DFT results

ZnTiSb(001) slab (#129), slab: large by DFT (r2SCAN) -> energy of hydrogen adsorption with the regularized-restored SCAN (r²SCAN) functional 0.41 eV, adsorption energy of CH₃ calculated with the r²SCAN functional 0.97 eV, difference in adsorption energy (H minus CH₃) at the r2SCAN level -0.57 eV